Calculated properties

monoclinic Cr2O(PO4) (C2/c, #15), transition: Néel
functional: r²SCAN+U fit to orders
MFA antiferromagnetic transition temperature T_N by energy-mapping analysis: 399 K
Weiss constant from a fit to ordered spin states: -378 K
spin-wave bandwidth (total-energy mapping method): 61 meV
spin-wave velocity (total-energy mapping): 16.2 km/s

rhombohedral manganese(I) bromide (R-3m, #166)
functional: r²SCAN+U+rVV10 fit to orders, mean field
MFA antiferromagnetic transition temperature T_N by energy-mapping analysis: 1938 K

orthorhombic vanadium(IV) fluoride (Cmme, #67)
functional: r²SCAN+U+rVV10 fit to orders, mean field
MFA antiferromagnetic transition temperature T_N by energy-mapping analysis: 89 K

orthorhombic FeCrF7 (Imma, #74), transition: Néel
functional: r²SCAN+U fit to orders, mean field
MFA antiferromagnetic transition temperature T_N by energy-mapping analysis: 168 K